Simulation summary

r2SCAN+rVV10 with HSE06 band edges gives an InGaP₂(100) (P4̄m2) [zincblende (110)]/RuAs₂(010) (Pnnm) stack a ΔEv (InGaP₂ relative to RuAs₂) of 0.44 eV and a ΔEc (InGaP₂ relative to RuAs₂) of 1.23 eV.